DFT results

In4AsPSb2 (Cm) (+2.4% shear strain between [010] and [100]) was studied in r2SCAN, where its lowest optical-branch frequency at the BZ center (negative for an imaginary mode) equals 36.33 cm-1.